{"compound": "Pt3TeSe5", "space_group": "R3", "method": "r2SCAN+D3(BJ)", "volume [Å³/atom]": 21.5}
{"compound": "Ba-Cu-Ga compound Ba3CuGa3", "space_group": "C2/m", "method": "r2SCAN", "volume [Å³/atom]": 31.0}
{"compound": "CdAlGaSe2Te2", "space_group": "C2", "method": "MACE-MPA-0 (machine-learned potential)", "volume [Å³/atom]": 30.4}
{"compound": "SrRuIrAs2", "space_group": "I-4m2", "method": "HISS", "volume [Å³/atom]": 19.7}
{"compound": "Ca-Pt-Ag compound Ca2PtAg", "space_group": "P2_1/m", "method": "r2SCAN", "volume [Å³/atom]": 24.4}
{"compound": "GeSnS (Ge content 50%)", "space_group": "Pnma", "system": "random alloy", "method": "r2SCAN+rVV10", "volume [Å³/atom]": 22.9}
{"compound": "yttrium rhodium silver germanide (Y2Rh5AgGe2)", "space_group": "P4/mbm", "method": "r2SCAN", "volume [Å³/atom]": 16.9}
{"compound": "yttrium silicide (Y5Si3)", "space_group": "I4/mcm", "method": "r2SCAN", "volume [Å³/atom]": 24.3}